Simulation summary

Formula	Space group	System	Functional	Remark	Result
tetragonal NiPt3Zn4	No. 139	-	r²SCAN	-	bare conduction-electron plasma energy E_p 7.00 eV; lowest bare plasma energy over all polarisations 6.22 eV; first (lowest) plasmon energy 15.08 eV; −Re(ε)/Im(ε) at a wavelength of 633 nm 0.41; α_s (opaque sample) 35 %; daylight transmittance of a 10 nm film 29 %
SrLaPd2P2	P63/mmc	-	r²SCAN	-	shear modulus G 42.1 GPa; elastic modulus 109 GPa; ν 0.30; theoretical density 6.42 g/cc; modulus of hydrostatic compression 88.9 GPa; elastic anisotropy (universal index) 0.27
hexagonal GeCN2	No. 194	-	r²SCAN	-	theoretical density 3.474 g/cc; average distance from each atom to its closest neighbor 1.522 Å; cell length a 3.566 Å; lattice parameter c 9.778 Å; average of the 6 shortest interatomic distances from the Ge site 2.389 Å
P2_1/m Zn3Mo2O9(001)/P-31m CaSb2O6(10-11)	-	-	r2SCAN+rVV10 with HSE06 band edges	-	valence band offset (film relative to the substrate) 0.98 eV; conduction band offset (film relative to the substrate) 0.58 eV
K2Ti(BO3)2	R-3m	-	r²SCAN	-	shear modulus G 43.4 GPa; elastic modulus 112 GPa; ν 0.29; theoretical density 3.11 g/cc; modulus of hydrostatic compression 69.4 GPa; elastic anisotropy (universal index) 7.5
tetragonal Ti3Mo2Rh	No. 123	-	rSCAN	doubtful: it includes the strain energy of another functional's geometry	formation enthalpy -0.37 eV per atom
monoclinic tungsten trioxide-structured WO3(010)/Tl(0001) interface	-	-	r2SCAN+rVV10 with HSE06 band edges	-	electron Schottky barrier 0.13 eV
Cu2SiSe2.25S0.75	Cc	random alloy	HSE	-	theoretical band-gap energy 1.62 eV
rhombohedral Pb2STe	No. 166	at a pressure of 2 GPa	HLE16	-	theoretical minimum direct energy gap 1.459 eV
rhombohedral La4YSc3Se8	No. 166	-	r²SCAN	-	La 5d projected DOS at the Fermi level (states/eV per La atom) 0.80; La 4f projected DOS at the Fermi level (states/eV per La atom) 0.21; Y 4d projected DOS at the Fermi level (states/eV per Y atom) 0.58; Sc 3d projected DOS at the Fermi level (states/eV per Sc atom) 0.98; Se 4p projected DOS at the Fermi level (states/eV per Se atom) 0.066
monoclinic AlBr2	No. 12	-	HSE06+D3	-	theoretical density 2.968 g/cc; average distance from each atom to its closest neighbor 2.332 Å; cell length a 10.02 Å; lattice parameter b 8.142 Å; lattice parameter c 5.244 Å; β angle of the conventional unit cell 102.3 °
rhombohedral In3Al2N4Sb	No. 160	at a pressure of 1.5 GPa	r²SCAN	-	N(E) within ~0.2 eV of E_F 0.115 states/eV per atom
cubic Sr2Si	-	-	r²SCAN	-	bulk modulus K 31 GPa
wurtzite-derived Zn2PN3	-	-	r²SCAN	signs depend on the cell's orientation	ionic contribution to the Pockels coefficient r42 0.16 pm/V; ionic contribution to the Pockels coefficient r23 -0.10 pm/V; ionic contribution to the Pockels coefficient r51 0.05 pm/V; ionic contribution to the Pockels coefficient r13 -0.02 pm/V; ionic contribution to the Pockels coefficient r33 0.57 pm/V
trigonal Mg3Mn3Se4Te2	No. 156	(0001) in-plane biaxial strain of +1%	AM05+U	not the ground state	maximum local spin moment 4.586 μB
monoclinic Y3ZnGe3	No. 12	-	r²SCAN	-	free-carrier plasma frequency 2.31 eV; RMS Fermi velocity 3.17 ×10⁵ m/s; ρ·λ 32.5 ×10⁻¹⁶ Ω m²; minimum plasma frequency 1.64 eV; largest intraband plasma frequency 2.94 eV; ρ × λ (best axis) 20.8 ×10⁻¹⁶ Ω m²
tetragonal TaP	No. 109	under uniaxial strain of +2% in the [001] direction	SCAN+rVV10	-	mean atomic volume 15.6 Å^3/atom
rutile TiO2	P42/mnm	In on Ti's site, in the growth that favours it most	r2SCAN with HSE06 band edges	further charges may be stable	formation energy at the VBM for charge state +1 2.72 eV; formation energy at the VBM for charge state 0 2.42 eV; formation energy at the VBM for charge state -1 2.48 eV
tetragonal Sr2Cu2ZnO2S2	No. 139	-	r²SCAN	-	mean Sr Bader volume 16.5 Å³; mean Cu Bader volume 12.9 Å³; mean Zn Bader volume 10.0 Å³; mean O Bader volume 12.9 Å³; mean S Bader volume 23.4 Å³
orthorhombic Nb6Cr5Ni	No. 71	-	rMS-RPBEl	-	N(E) within ~0.4 eV of E_F 0.921 states/eV per atom
cubic Sc3NbO	No. 221	-	r²SCAN	-	bulk modulus K 106 GPa
triclinic CsPa2Cl8	No. 2	-	r2SCAN+rVV10	-	DOS effective mass m_d* of the conduction band 6.7 m₀; effective DOS N_c (T = 300 K) 4.4e+20 per cm³; energy distance to the next-lowest conduction band with the same spin orientation 0.13 eV; ΔE from CBM to opposite-spin CBM 0.85 eV; valence band DOS mass 11 m₀; effective density of states in the valence band at 300 K 9.1e+20 per cm³
trigonal InAlPAs	No. 156	under uniaxial strain of -1.5% in the [1-100] direction	r²SCAN	-	CBM effective mass 0.37 m₀
P63/mmc RhTe(10-10) on Fm-3m GeTe(100)	-	-	r2SCAN+rVV10	-	shortest interatomic distance across the interface 2.47 Å; interface dipole 0.18 eV